DFT results

MoCrRh6 [P4/mmm] by r2SCAN => interband part of Im ε(ω) at a photon energy of 0.5 eV 110, interband part of Im ε(ω) at a photon energy of 0.75 eV 70, interband part of Im ε(ω) at a photon energy of 1 eV 65, interband part of Im ε(ω) at a photon energy of 1.25 eV 60, interband part of Im ε(ω) at a photon energy of 1.5 eV 58, interband part of Im ε(ω) at a photon energy of 2 eV 46
KH4C2PO6 [P21, monoclinic] by r2SCAN => average partial charge on potassium by Bader partitioning 0.90 e, average partial charge on hydrogen by Bader partitioning 0.39 e, average partial charge on carbon by Bader partitioning 1.09 e, average partial charge on phosphorus by Bader partitioning 3.87 e, average partial charge on oxygen by Bader partitioning -1.42 e